## Ba2Pt4Ga3Sn in P-4m2
r2SCAN results
unit-cell volume: 217.8 Å³
number of formula units Z: 1

## FePd3 in P4/mmm
EAM (force field) results
volume of the conventional unit cell: 56.13 Å³
number of formula units Z: 1

## ZrMoS2SeTe in P1
r²SCAN+D3(BJ) results
unit-cell volume: 133.0 Å³
number of formula units Z: 1

## ordered ZnGe0.5Si0.5P2 in I-4
r²SCAN+D3(BJ) results
conventional cell volume: 305.8 Å³
number of atoms in the cell: 16

## ZnTa4In5 in P4/mmm
r2SCAN results
unit cell volume: 194.7 Å³
number of atoms in the cell: 10

## ScAgSn in P63mc
r2SCAN results
conventional cell volume: 129.0 Å³
number of formula units Z: 2

## Ni2Cr2Se5 in C2/c
r²SCAN+rVV10 results
conventional cell volume: 649.1 Å³
number of formula units Z: 4

## AgAuO2 in Pmmm
MACE-MPA-0 (machine-learned potential) results
unit cell volume (Z = 1): 61.35 Å³
volume per atom: 15.34 Å³

## VMoO3 in R3c
r2SCAN results
cell volume (hexagonal axes): 317.4 Å³
number of atoms in the cell: 30

## CeCu2Si2 in I4/mmm
HSE06 results
unit cell volume: 167.5 Å³
number of atoms in the cell: 10

## BaLaFe4O7 in I-4
r2SCAN results
conventional cell volume: 374.5 Å³
number of atoms in the cell: 26

## SnAs2O7 in P2_1/c
r2SCAN results
conventional cell volume: 560.8 Å³
number of atoms in the cell: 40

## diopside (calcium magnesium metasilicate)
rVV10 results
unit-cell volume (40 atoms): 450.0 Å³
volume per atom: 11.25 Å³

## Mg2AuAg in Fm-3m
r2SCAN results
unit cell volume (Z = 4): 282.6 Å³

## InAlS3 in R3m
r²SCAN+D3(BJ) results
unit-cell volume (hexagonal axes): 326.5 Å³
number of formula units Z: 3

## NaSc2FeO6 in R-3
PBEsol results
unit-cell volume (hexagonal axes): 342.7 Å³
number of formula units Z: 3

## YGaAl2N4 in C2/m
r2SCAN results
cell volume V (16 atoms): 163.5 Å³

## Nb4InC2P in P-6m2
r2SCAN results
unit cell volume: 118.4 Å³
number of atoms in the cell: 8
volume per atom: 14.80 Å³

## BaCdSn in Cmcm
r2SCAN results
cell volume: 413.3 Å³
number of formula units Z: 4

## NbS2 in P63/mmc
PBE+D3(BJ) results
unit-cell volume: 108.6 Å³
number of atoms in the cell: 6

## In2NiSn in P4/mmm
PET-OMat-S (machine-learned potential) results
unit cell volume: 85.35 Å³
number of atoms in the cell: 4
volume per atom: 21.34 Å³

## Ca4AgAu3 in I4/mmm
r2SCAN results
unit cell volume (Z = 2): 379.8 Å³

## Ca2MoCu in Pmma
r2SCAN results
unit-cell volume (80 atoms): 2188 Å³

## ordered Sr0.5Ca1.5Ag3In in R3m
N12 results
volume of the unit cell (hexagonal axes, 36 atoms): 838.5 Å³

## CsCl-type NbRu
MACE-MPA-0 (machine-learned potential) results
unit cell volume: 32.27 Å³
number of atoms in the cell: 2

## Nb2Ni5Cu in Pmm2
r2SCAN results
cell volume: 97.68 Å³
number of formula units Z: 1

## CaZrGeO5 in P-1
r2SCAN results
unit cell volume: 212.8 Å³
number of atoms in the cell: 16

## cubic BaTiO3 in Pm-3m
PBEsol results
volume of the conventional unit cell (Z = 1): 62.56 Å³

## ordered Ge0.25Si0.75 in P-4m2
HSE06 results
cell volume (4 atoms): 82.92 Å³
volume per atom: 20.73 Å³

## europium(II,III) sulfide in I-43d
vdW-DF2 results
unit cell volume: 690.2 Å³
number of atoms in the cell: 28

## CsCl-type RhGa
HISS results
unit cell volume (Z = 1): 26.58 Å³
volume per atom: 13.29 Å³

## AgAuF4 in I4/mcm
PET-MAD-S 1.6 (machine-learned potential) results
unit-cell volume (24 atoms): 355.1 Å³